{"formula": "Zr6Re6AlSi5", "sg": "P-62m", "xc": "PBEsol", "computed VBM–CBM gap [eV]": 0.00}
{"formula": "HfRu3C", "sg": "Pm-3m", "xc": "HSE06", "computed VBM–CBM gap [eV]": 0.00}
{"formula": "tritin octafluoride", "sg": "P2_1/c", "xc": "GW (G₀W₀@r2SCAN)", "computed VBM–CBM gap [eV]": 6.19}
{"formula": "Ga3Al2BAs6", "sg": "P3m1", "case": "biaxially strained by -0.8% in the (0001) plane", "xc": "CAM-B3LYP", "computed VBM–CBM gap [eV]": 3.42}
{"formula": "TbHI2", "sg": "R3m", "xc": "HSE06", "remark": "4f levels left out", "computed VBM–CBM gap [eV]": 3.65}
{"formula": "Er2OS2", "sg": "P2_1/c", "xc": "HSE06", "remark": "4f levels left out", "computed VBM–CBM gap [eV]": 3.63}
{"formula": "zinc-blende ZnS", "xc": "optB86b-vdW", "computed VBM–CBM gap [eV]": 2.05, "expt.": "band gap = 3.54 eV (sphalerite, 298 K)"}
{"formula": "Li2In2AlGe2As", "sg": "Imm2", "xc": "HSE06", "computed VBM–CBM gap [eV]": 0.66}
{"formula": "CdI2-type SiS2", "sg": "P-3m1", "xc": "DD-RSH-CAM", "computed VBM–CBM gap [eV]": 2.61}
{"formula": "Mg2CdZn2Se5", "sg": "I-4m2", "case": "uniaxial [100] strain of +3.6%, laterally clamped", "xc": "PBEsol", "computed VBM–CBM gap [eV]": 1.27}
{"formula": "Nb2Re2S7Te", "sg": "Pm", "xc": "HSE06+D3", "computed VBM–CBM gap [eV]": 1.07}
{"formula": "Sr3Al2MoO9", "sg": "P-3m1", "xc": "HSE06", "computed VBM–CBM gap [eV]": 2.64}
{"formula": "Ba2TiBiSe6", "sg": "R-3", "xc": "r2SCAN", "computed VBM–CBM gap [eV]": 0.00}
{"formula": "calcite-type zinc carbonate", "case": "at 4.5 gigapascals", "xc": "LDA", "computed VBM–CBM gap [eV]": 3.72}
{"formula": "SrAgZn2In(100) slab", "sg": "Imm2", "case": "4.3 Å thick film", "xc": "r2SCAN", "computed VBM–CBM gap [eV]": 0.00}
{"formula": "rubidium copper trichloride", "sg": "P6_3/mmc", "xc": "HSE06", "computed VBM–CBM gap [eV]": 1.91}
{"formula": "Sr2Ir3AuSb4", "sg": "P-4m2", "xc": "r2SCAN", "computed VBM–CBM gap [eV]": 0.00}
{"formula": "1T-vanadium diselenide", "case": "biaxially strained by -1.6% in the (0001) plane", "xc": "PBEsol", "computed VBM–CBM gap [eV]": 0.00}
{"formula": "LiInTeS4", "sg": "Imma", "xc": "HSE06", "computed VBM–CBM gap [eV]": 1.30}
{"formula": "Sr2MnZrO6", "sg": "Fm-3m", "xc": "HSE06", "computed VBM–CBM gap [eV]": 3.36}
{"formula": "cubic spinel cadmium indate", "xc": "HSE06", "computed VBM–CBM gap [eV]": 2.54}
{"formula": "Ga2Al4Sb3As3", "sg": "P3m1", "xc": "HSEsol", "computed VBM–CBM gap [eV]": 0.89}
{"formula": "PbSi5C6", "sg": "P-4m2", "xc": "M11", "computed VBM–CBM gap [eV]": 6.41}
{"formula": "half-Heusler HfPtGe", "xc": "DD-PBE0", "computed VBM–CBM gap [eV]": 1.41}
{"formula": "Na2PtI6", "sg": "R-3", "case": "+1.5% strain applied along the [11-20] axis", "xc": "r2SCAN+D3(BJ)", "computed VBM–CBM gap [eV]": 1.21}
{"formula": "HfV2Se6", "sg": "C2/m", "xc": "HSE06", "computed VBM–CBM gap [eV]": 0.00}
{"formula": "C18H16O6", "sg": "P-1", "xc": "HSE06", "computed VBM–CBM gap [eV]": 2.12}
{"formula": "In3GaSeS3", "sg": "Pm", "case": "biaxially strained by -2% in the (001) plane", "xc": "LDA", "computed VBM–CBM gap [eV]": 1.50}
{"formula": "MgSc2Te4", "sg": "C2/m", "xc": "HSE06", "computed VBM–CBM gap [eV]": 1.30}
{"formula": "Mn2MoF7", "sg": "C2", "xc": "r2SCAN+U", "computed VBM–CBM gap [eV]": 3.93}
{"formula": "Ag2GaBTe4", "sg": "I-4", "xc": "HSE06", "computed VBM–CBM gap [eV]": 1.59}
{"formula": "Gd2Ag2TeSe3", "sg": "Cm", "xc": "HSE06", "computed VBM–CBM gap [eV]": 1.52}